First-principles data

NaMoIn2F6 (P4/mmm), P4/mmm-type order, 33% pairs of dissimilar atoms | MACE-MPA-0 (machine-learned potential) | energy difference ΔE with respect to the Fm-3m ordered configuration: 72.15 meV per atom